Within r2SCAN+rVV10, hexagonal Sb2Te (space group P-3m1) is found to have a magnetic moment of 0.00 μB/formula unit.
SrFeSn2O6 (space group P63/mcm) was studied in r2SCAN+U, where its total magnetic moment equals 0.00 μB/formula unit.
K2Ba6Cd7Sn9Ge30 (space group R3) was studied in r2SCAN+rVV10, where its magnetic moment per formula unit equals 0.00 μB.
Within DFT (PBEsol), Ta3AlC (space group Cmcm) is found to have a total magnetic moment of 0.00 μB/formula unit.